Compound	Symmetry	Method	Formation energy [eV per atom]
Ag2HgSnI6	P1	r2SCAN+rVV10	-0.34
Y2MgPtO6	R3	r2SCAN	-2.72